compound  symmetry  functional  remark  result
HP-bismuth trioxide  P31c, no. 159  r²SCAN+rVV10  -  unit cell volume 309.8 Å³; number of atoms in the cell 20
barium osmium gallium oxide (Ba2OsGaO6)  Fm-3m, no. 225  r2SCAN  not the ground state  volume of the unit cell 512.3 Å³; number of formula units Z 4
TaSrNO2  I4cm, no. 108  TPSSh  -  unit cell volume (20 atoms) 264.3 Å³
HfZr2SiO8  Cmm2, no. 35  PBE  -  unit cell volume 279.0 Å³; number of atoms in the cell 24
NbK4B3N6  Im-3m, no. 229  r2SCAN  -  unit cell volume (28 atoms) 383.3 Å³
ZrNi6In  P4/mmm  r2SCAN  -  conventional cell volume (8 atoms) 101.6 Å³
Si3C2Ge  I-4m2, no. 119  PET-MAD-S 1.6 (machine-learned potential)  -  conventional cell volume 162.4 Å³; number of atoms in the cell 12
AlGaSe5  I-4  TM  -  conventional cell volume (14 atoms) 329.7 Å³; volume per atom 23.55 Å³
potassium cobalt sulfide (K2Co3S4)  Fmmm, no. 69  r2SCAN  -  unit cell volume (36 atoms) 738.4 Å³; volume per atom 20.51 Å³
intermetallic LuCuAuIn  F-43m, no. 216  PBEsol  -  unit cell volume 294.3 Å³; number of formula units Z 4; volume per atom 18.39 Å³
KLiZn2O3  P42/mnm  r2SCAN  -  conventional cell volume 348.6 Å³; number of atoms in the cell 28; volume per atom 12.45 Å³
beryllium gallium oxide (Be2Ga2O5)  Ima2, no. 46  PBEsol  -  unit cell volume (36 atoms) 312.5 Å³
copper tin gallium oxide (CuSn2GaO4)  C2/m, no. 12  r2SCAN  -  cell volume 224.6 Å³; number of atoms in the cell 16; volume per atom 14.04 Å³
Mo  Im-3m  r2SCAN  -  unit cell volume 31.41 Å³; number of atoms in the cell 2
WNiCoCu  F-43m  PBEsol  -  volume of the conventional unit cell (Z = 4) 189.1 Å³
intermetallic Mg4PdCu3  P4/mmm, no. 123  HSE06  -  cell volume (Z = 1) 126.6 Å³
Hf2CO  I41/amd, no. 141  r2SCAN  -  volume of the conventional unit cell (16 atoms) 194.6 Å³
Sr4SSe3  P4/mmm, no. 123  PBEsol  -  conventional cell volume 231.7 Å³; number of formula units Z 1
Hf7PtBa4Ra4O24  P-3m1, no. 164  r²SCAN+rVV10  -  volume of the unit cell 596.8 Å³; number of formula units Z 1; volume per atom 14.92 Å³
intermetallic Li4AuInSn2  R-3m, no. 166  PBEsol  -  conventional cell volume (hexagonal axes) 418.8 Å³; number of formula units Z 3
Cs2K2Mg4SbP3  I4mm  PBEsol  -  conventional cell volume 687.1 Å³; number of formula units Z 2; volume per atom 28.63 Å³
intermetallic MnCuIn4  I422, no. 97  PET-OMat-S (machine-learned potential)  not the ground state  conventional cell volume 242.7 Å³; number of formula units Z 2
intermetallic Rh3Ir  Pm-3m, no. 221  TPSS  -  unit-cell volume (4 atoms) 55.53 Å³; volume per atom 13.88 Å³
TeAsBr  P3m1, no. 156  HSE06+D3  -  volume of the conventional unit cell 85.12 Å³; number of atoms in the cell 3
SiO2  Cc  rev-vdW-DF2  -  unit cell volume 347.9 Å³; number of formula units Z 8
intermetallic Nb6AlIn  Pm-3, no. 200  PBE  -  unit cell volume (8 atoms) 145.5 Å³
intermetallic CoCuSn2  Pnnm, no. 58  WC  -  unit-cell volume (Z = 2) 138.6 Å³
Sm-type metallic lithium  -  PBEsol  -  volume of the conventional unit cell (hexagonal axes) 180.7 Å³; number of atoms in the cell 9
potassium lanthanum hafnium oxide (KLaHf2O6)  I-42m, no. 121  PBEsol  -  cell volume V (20 atoms) 270.4 Å³
magnesium manganese sulfide (Mg5MnS6)  C2/m, no. 12  r2SCAN  -  volume of the unit cell (Z = 2) 420.2 Å³
wurtzite LiBr  P63mc  r2SCAN  -  cell volume V 100.1 Å³; number of atoms in the cell 4
yttrium platinum silicide (Y3Pt2Si)  Pnma, no. 62  r2SCAN  -  volume of the conventional unit cell 535.7 Å³; number of formula units Z 4